| formula | space group | case | method | mean lattice thermal conductivity at 300 K by the Boltzmann equation in r2SCAN, with one element's mass changed [W/(m K)] | lattice thermal conductivity in its best direction at 300 K by the Boltzmann equation in r2SCAN, with one element's mass changed [W/(m K)] | lattice thermal conductivity in its worst direction at 300 K by the Boltzmann equation in r2SCAN, with one element's mass changed [W/(m K)] | ratio of the best direction's lattice thermal conductivity to the worst's at 300 K by the Boltzmann equation in r2SCAN, with one element's mass changed | mean lattice thermal conductivity with one isotope of each element at 300 K by the Boltzmann equation in r2SCAN, with one element's mass changed [W/(m K)] | mean width of the phonons, as a share of their frequency, at 300 K by the Boltzmann equation in r2SCAN, with one element's mass changed [%] |
|---|---|---|---|---|---|---|---|---|---|
| PtSi3P2 | P1, No. 1 | temperature: 300, mass of: Pt, mass: 29.0 | Boltzmann equation in r2SCAN, with Pt's mass set to 29 | 48.29 | 51.73 | 45.34 | 1.14 | 49.13 | 0.24 |